Calculated properties

| Formula | Space group | Method | Remark | Result |
|---|---|---|---|---|
| Zr3Sb | I-42m | r²SCAN+rVV10 | - | unit cell volume 732.8 Å³; number of atoms in the cell 32 |
| intermetallic Mo₂CoPtAl₈ | R3, #146 | EAM (force field) | doubtful: it relaxed to a cell whose proportions differ from the given one's by over 8% | unit-cell volume (hexagonal axes, 36 atoms) 573.4 Å³; volume per atom 15.93 Å³ |
| Mg₂Zn₂SSe₃ | P3m1, #156 | HSE06 hybrid DFT | - | volume of the unit cell 190.9 Å³; number of formula units Z 1; volume per atom 23.87 Å³ |
| tantalum vanadium selenide (Ta₃VSe₁₀) | Pm, #6 | rev-vdW-DF2 | - | cell volume 437.5 Å³; number of atoms in the cell 14 |